Simulation summary

At the r2SCAN level, Rb2BaO2 (space group P21/c) shows a net magnetic moment μ of 0.0 μ_B/atom. According to r2SCAN, double perovskite Sr2CaIrO6 (remark: not the ground state) has a net magnetic moment μ of 0.3 μ_B/atom.